Compound	Space group	Functional	Remark	Result
HfZrSc₂Ga₄Sb₄	I4mm	DFT-PBEsol	-	conventional cell volume 506.3 Å³; number of atoms in the cell 24
purple plague (AuAl₂)	Fm3̄m	DFT-PBE	-	unit cell volume 222.4 Å³; number of formula units Z 4
C₉H₁₈N₂O₄	P2₁	r2SCAN+rVV10	-	conventional cell volume 567.6 Å³; number of formula units Z 2
CuAl2O4	Fd-3m	DFT-PBE	-	volume of the unit cell (56 atoms) 544.3 Å³
WSiGe₂	P4̄m2	DFT (LDA)	-	cell volume V 86.06 Å³; number of formula units Z 1
RbMgH₂F	P4/mmm	PBEsol+D3(BJ)-ATM	-	unit cell volume 65.03 Å³; number of atoms in the cell 5
CsLiO	Cmce	optB86b-vdW	-	cell volume 470.6 Å³; number of atoms in the cell 24; volume per atom 19.61 Å³
Mn₆SSe₂Te₃	Pm	HISS	not the ground state	unit cell volume 346.5 Å³; number of formula units Z 1
Sc₂Pt₃Si₅	Ibam	DFT-r2SCAN	-	volume of the unit cell 648.0 Å³; number of formula units Z 4
calcium indate	Fd3̄m	DFT-r2SCAN	-	unit-cell volume (Z = 8) 805.3 Å³; volume per atom 14.38 Å³
PaTaO₄F₂	Pnma	r2SCAN+rVV10	-	conventional cell volume 555.5 Å³; number of atoms in the cell 32
AlGa₂P₃	I4̄m2	DFT-PBEsol	-	cell volume V (Z = 2) 242.6 Å³
TaInF₃	Pm3̄m	DFT (LDA)	doubtful: a missing or small moment may come from starting with too little spin, or none	unit cell volume 73.34 Å³; number of formula units Z 1; volume per atom 14.67 Å³
SrHgF₃	R3c	DFT-PBEsol	-	volume of the conventional unit cell (hexagonal axes, 30 atoms) 563.3 Å³; volume per atom 18.78 Å³
hexagonal LiO	P63/mmc	r2SCAN+rVV10	-	unit cell volume (8 atoms) 62.58 Å³
Ba4Bi2O	I4/mmm	PET-OMat-S+D3(BJ) (machine-learned potential)	-	unit cell volume 520.8 Å³; number of atoms in the cell 14; volume per atom 37.20 Å³
tetragonal PbTiO3	P4mm	DFT-PBEsol	doubtful: it relaxed to a cell whose proportions differ from the given one's by over 8%	volume of the conventional unit cell (5 atoms) 63.17 Å³
ZnMn₂Si₂	Pmma	DFT-PBE	-	cell volume V 130.2 Å³; number of formula units Z 2
Nb₉Ni₄Ge	I4/mcm	DFT-r2SCAN	-	unit cell volume 869.7 Å³; number of formula units Z 4
TaW₃CN₃	Cm	DFT-PBE	-	unit cell volume (16 atoms) 197.7 Å³
LiMgH₃	R3c	r2SCAN+D3(BJ)	-	unit cell volume (hexagonal axes) 272.6 Å³; number of formula units Z 6
TiTaZnC	R3m	DFT-PBEsol	-	cell volume V (hexagonal axes) 164.9 Å³; number of formula units Z 3
Li₆S₂HCl	C2	PET-OMat-S+D3(BJ) (machine-learned potential)	-	conventional cell volume (Z = 2) 319.7 Å³
BaCuScSe₃	Cmcm	DFT-r2SCAN	-	cell volume (24 atoms) 579.4 Å³; volume per atom 24.14 Å³